| formula | space group | functional | vib. entropy (50 K) [J/(mol K)] | vib. entropy (100 K) [J/(mol K)] | vib. entropy (200 K) [J/(mol K)] | vib. entropy (298 K) [J/(mol K)] | vib. entropy (600 K) [J/(mol K)] | vib. entropy (1000 K) [J/(mol K)] |
|---|---|---|---|---|---|---|---|---|
| Co2 O8 P2 Sr1 | P1̄, no. 2 | r²SCAN+U | 21 | 72 | 169 | 248 | 426 | 578 |
| AuF₂ (gold(II) fluoride) | Immm, no. 71 | r²SCAN+rVV10 | 14.7 | 35.4 | 69.9 | 95.4 | 144.6 | 182.1 |